Computed values

Crystal	Symmetry	Theory	Result
monoclinic Sn2SiGe4C	Pm, monoclinic	PET-OMat-S (machine-learned potential)	cell volume (8 atoms) 182.3 Å³
trigonal GeSi3	P3m1, trigonal	SevenNet-l3i5 (machine-learned potential)	cell volume 254.6 Å³; number of atoms in the cell 12
Ge4Si	I41/a	r2SCAN+rVV10	cell volume 440.0 Å³; number of formula units Z 4
rhombohedral copper niobium oxide (CuNbO3)	R-3c, rhombohedral	DFT-LDA	cell volume (hexagonal axes) 319.9 Å³; number of formula units Z 6